| Compound | Symmetry | Functional | net magnetization [T] |
|---|---|---|---|
| EuInCl3 | Cmcm | r2SCAN+rVV10 | 0.55 |
| Cs3 Eu1 O6 Sb2 | P3̄m1 | DFT (r2SCAN) | 0.26 |